hexagonal TiZnO3 | r2SCAN+rVV10 | unit-cell volume (hexagonal axes) 306.3 Å³ | number of formula units Z 6
Tl2MoO6 in Pbca | r2SCAN | volume of the conventional unit cell 956.9 Å³ | number of formula units Z 8 | volume per atom 13.29 Å³